DFT results

tetragonal NbP (001)/hexagonal BaAgSb (10-10) contact / r²SCAN+rVV10 with HSE06 band edges (remark: this method failed a lab check: a barrier's change between two metals on one substrate) / Schottky barrier to the conduction band 0.61 eV
TiO2 (110) (brookite structure) covered by CuZn (110) / r²SCAN+rVV10 with HSE06 band edges / Schottky barrier to the conduction band 0.46 eV
Y2Si2O7 (110) (thortveitite type) covered by Ir (111) / r²SCAN+rVV10 with HSE06 band edges / Schottky barrier to the conduction band 3.03 eV
tetragonal Zr2Ni (110)/orthorhombic SnS (100) contact / r²SCAN+rVV10 with HSE06 band edges (remark: this method failed a lab check: a barrier's change between two metals on one substrate) / Schottky barrier to the conduction band 0.87 eV
cubic NiAl (111)/monoclinic Zn3Mo2O9 (001) contact / r²SCAN+rVV10 with HSE06 band edges (remark: this method failed a lab check: a barrier's change between two metals on one substrate) / Schottky barrier to the conduction band 1.18 eV / Schottky barrier to the valence band 3.23 eV
CsCl-type LiTl (110)/tetragonal ZnSnAs2 (110) contact / r²SCAN+rVV10 with HSE06 band edges (remark: this method failed a lab check: a barrier's change between two metals on one substrate) / Schottky barrier to the conduction band 0.10 eV / Schottky barrier to the valence band 0.54 eV
film of LaIr2 on InAs (110) / r²SCAN with HSE06 band edges (remark: this method failed its lab check) / Schottky barrier to the conduction band -0.67 eV / Schottky barrier to the valence band 0.92 eV
body-centered tetragonal In (101)/xenotime TbPO4 (100) contact / r²SCAN+rVV10 with HSE06 band edges (remark: this method failed a lab check: a barrier's change between two metals on one substrate; 4f levels left out) / Schottky barrier to the conduction band 3.06 eV / Schottky barrier to the valence band 4.85 eV
BaF2 (110) (fluorite type) covered by Ag (111) / r²SCAN+rVV10 with HSE06 band edges / Schottky barrier to the conduction band 4.20 eV
fluorite-type PrH2 (111)/orthorhombic AlGaN2 (010) [wurtzite (10-10)] contact / r²SCAN+rVV10 with HSE06 band edges (remark: this method failed a lab check: a barrier's change between two metals on one substrate; 4f levels left out) / Schottky barrier to the conduction band 1.81 eV / Schottky barrier to the valence band 2.58 eV
YAlO3 (100) (orthorhombic perovskite type) covered by Rh (001) / r²SCAN+rVV10 with HSE06 band edges / Schottky barrier to the conduction band 3.71 eV
AlLaO3/Ga2AsSb insulator-semiconductor interface / r²SCAN with hybrid band edges (remark: a learned potential made the glass; this method failed its lab check) / electron barrier height 2.768 eV / hole barrier height 2.972 eV
ZrVSi on AlN(0001) / r²SCAN with HSE06 band edges (remark: this method failed its lab check) / Schottky barrier to the conduction band 2.48 eV / Schottky barrier to the valence band 3.13 eV
orthorhombic NiSi (001)/monoclinic CaGa4O7 (110) contact / r²SCAN+rVV10 with HSE06 band edges (remark: this method failed a lab check: a barrier's change between two metals on one substrate) / Schottky barrier to the conduction band 0.547 eV / Schottky barrier to the valence band 3.94 eV
tetragonal Pt3Ge (112)/orthorhombic Sb2S3 (100) contact / r²SCAN+rVV10 with HSE06 band edges (remark: this method failed a lab check: a barrier's change between two metals on one substrate) / Schottky barrier to the conduction band 0.75 eV / Schottky barrier to the valence band 1.03 eV
R-3m Pt3Te4(0001) on I-42d ZnSnAs2(110) / r²SCAN+rVV10 with HSE06 band edges (remark: this method failed a lab check: a barrier's change between two metals on one substrate) / Schottky barrier to the conduction band 0.34 eV / Schottky barrier to the valence band 0.30 eV
Pm-3m ScAl3(111) on Fm-3m K2SiF6(111) / r²SCAN+rVV10 with HSE06 band edges (remark: this method failed a lab check: a barrier's change between two metals on one substrate) / Schottky barrier to the conduction band 4.11 eV / Schottky barrier to the valence band 6.09 eV
ScPO4 (100) (zircon type) covered by Ag (001) / r²SCAN+rVV10 with HSE06 band edges / Schottky barrier to the conduction band 1.77 eV
film of Ir2Si on Ge (111) / r²SCAN with HSE06 band edges / Schottky barrier to the conduction band 0.625 eV / Schottky barrier to the valence band 0.0277 eV
Sn substituting for Si at the C49-TiSi2(010)/Si(001) interface, 1.69·10¹⁴ at./cm² / r2SCAN (remark: an idealized interface; this method failed its lab check) / electron injection barrier at the contact 0.50 eV / hole Schottky barrier height 0.28 eV
film of TaSi2 on Si (100), with interfacial Ir / r²SCAN with HSE06 band edges (remark: this method failed its lab check) / Schottky barrier to the conduction band 0.65 eV / Schottky barrier to the valence band 0.47 eV
body-centered tetragonal In (101)/cubic La2O3 (110) contact / r²SCAN+rVV10 with HSE06 band edges (remark: this method failed a lab check: a barrier's change between two metals on one substrate) / Schottky barrier to the conduction band 1.55 eV / Schottky barrier to the valence band 3.36 eV
MgB2 on ZnO(0001) / r²SCAN with HSE06 band edges (remark: this method failed its lab check) / Schottky barrier to the conduction band -0.49 eV / Schottky barrier to the valence band 2.99 eV
MAX-phase Ti2AlN (0001)/cubic Cu3TaS4 (110) contact / r²SCAN+rVV10 with HSE06 band edges (remark: this method failed a lab check: a barrier's change between two metals on one substrate) / Schottky barrier to the conduction band 0.79 eV / Schottky barrier to the valence band 2.06 eV